{"compound": "monoclinic Nb2O2F3", "space_group": "C2/c", "method": "r²SCAN", "energy above hull [meV/atom]": 0.0, "cohesive energy [eV/atom]": 6.06, "density [g/cm³]": 5.05}
{"compound": "SbClF3", "space_group": "Pm", "method": "r2SCAN+rVV10", "energy above hull [meV/atom]": 49, "cohesive energy [eV/atom]": 3.44, "density [g/cm³]": 3.82, "formation energy with spin-orbit coupling [eV/atom]": -2.075}